Simulation summary

r²SCAN run on NaCaP3O9 [P-1] finished: energy above hull = 0.0 meV/atom, cohesive energy = 5.39 eV/atom, density = 2.86 g/cm³ [experiment: density 2.865 g/cm³ (triclinic, crystalline polyphosphate fibre)]
r²SCAN run on PbCu2F6 [C2/m, #12] finished: energy above hull = 31 meV/atom, cohesive energy = 3.82 eV/atom, density = 5.68 g/cm³, formation energy with spin-orbit coupling = -2.009 eV/atom
r²SCAN run on Ra2MgWO6 [Fm-3m, #225] finished: energy above hull = 0.0 meV/atom, cohesive energy = 5.87 eV/atom, density = 8.97 g/cm³, formation energy with spin-orbit coupling = -2.901 eV/atom
r²SCAN run on Fr4Sr3F10 [I4/mmm] finished: energy above hull = 5 meV/atom, density = 5.69 g/cm³, formation energy with spin-orbit coupling = -3.539 eV/atom